Simulation summary

Compound & Space group & Functional & Result \\
\hline
Pmn21 Cu2CdSiSe4(010) on Cmcm AgCuS(100) & - & r²SCAN+rVV10 with HSE06 band edges & valence offset (film less substrate) -0.46 eV; conduction offset (film less substrate) -0.02 eV \\
Ce$_2$NpTaN$_6$ & P2$_1$/c & r2SCAN & states at the Fermi level per eV per atom of its element (Ce 5d) 0.028; states at the Fermi level per eV per atom of its element (Ce 4f) 2.84; states at the Fermi level per eV per atom of its element (Np 6d) 0.042; states at the Fermi level per eV per atom of its element (Np 5f) 0.52; states at the Fermi level per eV per atom of its element (Ta 5d) 0.14; states at the Fermi level per eV per atom of its element (N 2p) 0.024 \\
Sr$_2$ZnRhO$_6$ & I4/m & r²SCAN shifted to the HSE06 gap & computed onset above band gap 0.18 eV; onset of direct absorption at 10 per μm 1.54 eV; direct absorption at 589 nm 45 per μm; efficiency of an ideal solar cell 0.5 μm thick by direct absorption 28.7 % \\
half-Heusler HfIrSb & - & PBEsol & formation energy -0.91 eV/atom \\